Formula; Space group; Theory; Remark; Pugh's ductility index (B/G); Longitudinal wave speed cL [km s⁻¹]; Shear-wave speed cs [km s⁻¹]; Mean sound velocity vm [km s⁻¹]; Debye temperature [K]; κph,min [W/(m K)]
Hf₆InAl; P4/mmm; r2SCAN meta-GGA; metallic, and in good metals electrons carry most of the heat; 1.65; 4.08; 2.36; 2.62; 283; 0.65